Calculations on CaH2Br2 in P-1 with DFT-r2SCAN yield a hole mass (at 13° from [110]) of 0.97 m_e, a hole mass (at 19° from [1−10]) of 4.2 m_e and a hole mass (at 14° from the normal to the ab plane) of 20 m_e.

Calculations on a Mg-site vacancy in Mg3Si6P8 in P4332 (direct coordinates 0.49 0.49 0.49, Wyckoff symbol 8c) with DFT-HSE06 (remark: further charges may be stable) yield a transition level above valence band (0/-1) of 0.82 eV, a transition level below conduction band (0/-1) of 1.87 eV, a transition level above valence band (-1/-2) of 1.10 eV and a transition level below conduction band (-1/-2) of 1.59 eV.

Calculations on Re2Se3S in P-1 with r2SCAN+rVV10 yield an energy above hull of 0.0 meV/atom, a cohesive energy of 5.05 eV/atom, a density of 8.72 g/cm³ and a formation energy with spin-orbit coupling of -0.491 eV/atom.

Calculations on La4Sb2Te in I-42d with r2SCAN+rVV10 yield a formation energy of -1.42 eV/atom.

Calculations on Hf4FeRu3 in Pmmm with DFT-r2SCAN yield a sizes of spin moments (with spin-orbit coupling, Fe) of 1.08 μB.

With DFT-HSE06, we obtain for MgNb4O10 in P1 a calculated band gap of 1.26 eV.

Calculations on NdRe4Si2 in Pnnm with DFT-PBEsol yield a plasma energy (a) of 1.3 eV, a plasma energy (b) of 1.6 eV and a plasma energy (c) of 4.1 eV.

Calculations on Li4Fe7O12 in P21 with r2SCAN+U yield a volume of 9.5 Å³/atom.

Calculations on Y4PtAl in F-43m with DFT-r2SCAN yield a permittivity at 633 nm (ε1) of 2.3 and a permittivity at 633 nm (ε2) of 19.

Calculations on Zn2Sn2AsP3 in C2 with DFT-r2SCAN yield an elastic constant (C11) of 126 GPa, an elastic constant (C12) of 52.4 GPa, an elastic constant (C13) of 35.2 GPa, an elastic constant (C22) of 107 GPa, an elastic constant (C23) of 52.2 GPa and an elastic constant (C33) of 125 GPa.

Calculations on the (100) facet of tricobalt boride (Co3B) in Pnma (7.6 Å thick) with MACE-MPA-0 (machine-learned potential) yield a surface energy of 2.78 J/m2.

Calculations on La5Ir2Zn5 in C2/m with DFT-r2SCAN yield an interband ε2 (3 eV) of 12 and an interband ε2 (5 eV) of 6.3.